Calculated properties

Task: estimate the r²SCAN result for Sc<sub>3</sub>Zn<sub>9</sub>Ga<sub>2</sub> (Immm).
Answer: density of electronic states at ε<sub>F</sub> 0.40 per eV per atom

Q: What does r²SCAN give for Fe<sub>2</sub>Ni<sub>3</sub>Pt<sub>2</sub> (C2/m)?
A: The density of electronic states at ε<sub>F</sub> is 0.89 per eV per atom.